First-principles data

Calculations on Sc6Ni2Al (space group Immm) with r2SCAN yield a 400–700 nm absorption cross section per volume of a sphere in water in the small-particle limit of 18 μm²/μm³ and a 700–1350 nm absorption cross section per volume of a sphere in water in the small-particle limit of 4.9 μm²/μm³.

Calculations on BaScCuTe3 (space group P21/m) with r2SCAN yield a lowest Γ-point phonon frequency excluding acoustic modes (imaginary reported as negative) of 35.89 1/cm, an isotropic average of the lattice thermal conductivity tensor at room temperature of 1.082 W/(m K) and a κl,avg (300 K, no isotope scattering) of 1.086 W/(m K).

Calculations on Nb2CuGa3 (space group P63/mmc) with r2SCAN yield an average interband ε₂ between 800 and 2500 nm of 36.

Calculations on LaMgPt2Ga2 (space group P-3m1) with r2SCAN yield a bandwidth of hyperbolic dispersion of 0.00 eV and an average interband ε₂ between 800 and 2500 nm of 27.

With r2SCAN+rVV10, we obtain for fcc Rh(111) covered by rock-salt NdSb(100) a work of separation (WoS) of 2.81 J m⁻², a d_min (film–substrate) of 2.62 Å and a contact potential difference of -1.25 eV.

Calculations on Li4Ho3TmS8 (space group R-3m) with r2SCAN yield a hull distance of 0.0 meV/atom and a mass per unit volume of 4.92 g/cm³.

With r2SCAN, we obtain for Mg3YTe4 (space group Cmmm) (+3% biaxial strain in the (001) plane, other dimensions held) a ⟨dNN⟩ of 3.049 Å, a d_min(Te–first shell) of 3.004 Å and a longest center-to-vertex distance in the Te coordination polyhedron of 3.155 Å.

Calculations on EuPuN2 (space group R-3m) with HSE06 yield a computed band gap in one spin channel of 2.29 eV.

With r2SCAN+rVV10 with HSE06 band edges, we obtain for the point defect N_{S} in ordered SiSe0.5S1.5 (space group Cm) (Wyck. 2a, frac. coords. 0.62 0 0.32) (remark: further charges may be stable) an unpaired-electron count n_unp at a net charge of 0 of 1 and an unpaired-electron count n_unp at a net charge of -1 of 0.00.

Calculations on AgTeO4 (space group Cccm) with r2SCAN yield a hull distance of 80 meV/atom, an E_coh per atom of 3.40 eV atom⁻¹, a mass per unit volume of 5.70 g/cm³ and an E_form (SOC) of -0.634 eV atom⁻¹.

With r2SCAN with HSE06 band edges, we obtain for the point defect P_{Si} in antifluorite dimagnesium silicide (at the chemical potential limit most favorable to the defect) (remark: further charges may be stable) a formation energy (charge +1, Fermi level at VBM) of -0.27 eV and a formation energy (charge 0, Fermi level at VBM) of 0.28 eV.

With PBEsol+D3, we obtain for AgI4 (space group C2/m) a computed energy gap of 0.0 eV.

Calculations on Cs2Li2B2P4O15 (space group P-1) with r2SCAN yield an energy spacing of the two uppermost valence bands of 0.01 eV.

Calculations on RhCuAl6 (space group Cmmm) with WC yield a computed energy gap of 0.0 eV.

With PBEsol, we obtain for cubic perovskite barium metasilicate a lowest Γ-point phonon frequency excluding acoustic modes (imaginary reported as negative) of 67.68 1/cm.

With r2SCAN, we obtain for HfPd14In (space group P4/mmm) an In 5p electron count per atom (filled states) of 2.0 and an occupied In 5p band center relative to the Fermi level of -3.82 eV.

Calculations on C6H12MnN8O4 (space group P-1) with r2SCAN+rVV10 yield a N 2p electron count per atom (filled states) of 3.0, a band center ε_2p − E_VBM of occupied N states of -5.98 eV, a H 1s electron count per atom (filled states) of 0.5 and a band center ε_1s − E_VBM of occupied H states of -7.09 eV.

Calculations on Ni7P3 (space group R-3) with r2SCAN yield an ε1 at 633 nm of -3.4 and an imaginary part of the dielectric function at 633 nm of 16.

Calculations on C7H10N2O2 (space group P-1) with r2SCAN+rVV10 yield an average Bader charge of C of 0.56 e, an average Bader charge of H of 0.12 e, an average Bader charge of O of -1.25 e and an average Bader charge of N of -1.33 e.

With r2SCAN + SOC, we obtain for Rb2Be(SO4)2·2H2O (space group P21/c) a hole-band spin splitting of 0.00 meV, a linear-in-k valence-band spin-splitting parameter of 0.00 eV Å, a magnitude of the conduction-band spin splitting of 0.00 meV and a conduction-band spin-splitting constant α of 0.00 eV Å.

Calculations on Ca4P6N12S (space group I-43m) with r2SCAN yield a maximum e33 over all directions of 1.21 C m⁻², a maximum longitudinal piezoelectric strain coefficient of 9.3 pC/N, a highest piezoelectric d constant for shear deformation of 16.1 pC/N, a magnitude of the hydrostatic piezoelectric coefficient dh of 0.0 pC/N, a maximum longitudinal piezoelectric voltage coefficient of 82.1 mV m/N and a highest electromechanical coupling constant K² (thickness mode) of 6.1 %.

With r2SCAN, we obtain for the (Vac_{O}–Vac_{O}) defect complex in wurtzite zinc monoxide (space group P63mc) (remark: v_O–v_O(+4) may not be converged) a pair binding energy for Vac_{O}^{+2} + Vac_{O}^{+2} ⇌ (Vac_{O}-Vac_{O})^{+4} (energy released on pairing) of -1.45 eV.

With r2SCAN, we obtain for YPt2ZnGa2 (space group P-3m1) an average Bader charge of Y of 1.85 e, an average Bader charge of Pt of -1.50 e, an average Bader charge of Zn of 0.44 e and an average Bader charge of Ga of 0.36 e.

Calculations on diindium sulfide (In2S) (space group Cmcm) with MS-PBEl yield an electronic DOS in a window of about ±0.4 eV centered on the Fermi energy of 0.242 states/eV per atom.

With r2SCAN, we obtain for K2NaAlO3 (space group Cmme) (T = 600 K) a size of cubic forces relative to harmonic forces in per cent for classical thermal motion of 26, a percentage contribution of four-phonon processes to the scattering of heat-carrying phonons of 20 and a percentage of κ_lat carried by phonon coherences of 28.

With r2SCAN+D3(BJ), we obtain for Sb3Te2S (space group P-3m1) a lattice parameter a of 4.175 Å and a lattice constant c of 23.98 Å.

With r2SCAN, we obtain for the neutral point defect Co_{Ti} in TiCo2Cu (space group P4/mmm) (supercell size: 32 atoms) (remark: doubtful) an electronic DOS in a window of about ±0.4 eV centered on the Fermi energy of 0.559 states/eV per atom, a DOS spin polarization near EF of -54.05 %, a total spin moment ms of the cell of 12.4 μB and a largest local spin magnetic moment μ_spin of 2.145 μB.

Calculations on the (10-12) surface of ScW2Re2C4 (space group P63mc) with r2SCAN yield a surface formation energy of 2.7 J m⁻².

Calculations on Zr2(PO4)2(SO4) (space group Cc) with r2SCAN yield a ratio of bulk modulus to shear modulus of 2.34, a longitudinal acoustic velocity of 6.32 km/s, a transverse sound velocity of 3.30 km/s, a mean sound speed of 3.69 km/s, a θD of 441 K and a minimum phonon thermal conductivity of 1.2 W/(m K).

Calculations on holes in ZnC4N2H4I2 (space group P21/m) with HSE06 + SOC yield a Seebeck coefficient (1e+18 cm⁻³ doping, 900 K) of 768 uV/K, a Seebeck coefficient (1e+19 cm⁻³ doping, 900 K) of 570 uV/K, a Seebeck coefficient (1e+20 cm⁻³ doping, 900 K) of 371 uV/K and a Seebeck coefficient (1e+21 cm⁻³ doping, 900 K) of 169 uV/K.

Calculations on Pb4ScTa3O13 (space group R3m) with r2SCAN yield a dNN(Ta–O) of 1.89 Å, a dNN(Sc–O) of 2.10 Å and a dNN(Pb–O) of 2.25 Å.

With r2SCAN, we obtain for dolomite-type SrSn(BO3)2 an average QTAIM atomic volume of Sr of 16.9 Å3, an average QTAIM atomic volume of Sn of 9.6 Å3, an average QTAIM atomic volume of B of 1.6 Å3 and an average QTAIM atomic volume of O of 14.9 Å3.